DFT results

Q: What does r2SCAN+SOC give for TiTa2W3 [P4/mmm]?
A: The unit cell volume (Z = 1) is 99.14 Å³.

Q: What does r2SCAN give for Sc2GeTe [R-3m]?
A: The conventional cell volume (hexagonal axes, Z = 3) is 280.8 Å³.

Q: What does r2SCAN+rVV10 give for Cr1 Ge4 Sc2 Se12 Zr1 [C2, No. 5]?
A: The unit-cell volume is 991.6 Å³ and the number of formula units Z is 2.

Q: What does PBEsol give for Au1 C4 Nb8 Sn3 [Imm2, No. 44]?
A: The cell volume V (32 atoms) is 490.1 Å³.

Q: What does r2SCAN+rVV10 give for Ga2 Ru1 [I4/mmm, No. 139]?
A: The cell volume V is 83.04 Å³, the number of atoms in the cell is 6 and the volume per atom is 13.84 Å³.

Task: estimate the r2SCAN+U result for Mg3NiO4 [I4/mmm].
Answer: unit cell volume 148.2 Å³ and number of atoms in the cell 16

Q: What does r2SCANh give for O4 Tl2 W1 [Fd3̄m, No. 227]?
A: The cell volume is 1076 Å³, the number of formula units Z is 8 and the volume per atom is 19.21 Å³.

Q: What does r2SCAN give for Ru1 W1 [Imma, No. 74]?
A: The unit cell volume is 236.0 Å³ and the number of formula units Z is 8.

Q: What does HISS give for Ru6 Ta5 W1 [Immm, No. 71]?
A: The unit-cell volume is 368.7 Å³ and the number of atoms in the cell is 24.

Q: What does MACE-MPA-0 (machine-learned potential) give for Ge1 O8 Pb1 Si2 [P3, No. 143]?
A: The unit cell volume is 226.1 Å³ and the number of formula units Z is 1.

Task: estimate the PBE result for epsilon-TaN [P6̄2m, No. 189].
Answer: cell volume V 68.22 Å³ and number of formula units Z 3

Q: What does PBEsol give for KSc3O4 [R-3m]?
A: The conventional cell volume (hexagonal axes) is 289.0 Å³ and the number of atoms in the cell is 24.

Q: What does r2SCAN-L give for C2 Hf1 N1 Ti2 [P3m1, No. 156]?
A: The unit cell volume is 64.43 Å³ and the number of atoms in the cell is 6.

Q: What does PET-MAD-S 1.6 (machine-learned potential) give for SbGa3S4Te2 [Cm]?
A: The volume of the conventional unit cell is 556.0 Å³ and the number of atoms in the cell is 20.

Q: What does PBE+D3(BJ) give for As1 Ga2 N2 Sb1 [I4̄m2, No. 119]?
A: The unit-cell volume is 211.9 Å³ and the number of atoms in the cell is 12.

Q: What does MACE-MPA-0 (machine-learned potential) give for Ir1 Si8 Ti7 [Pm, No. 6]?
A: The unit cell volume (16 atoms) is 232.1 Å³.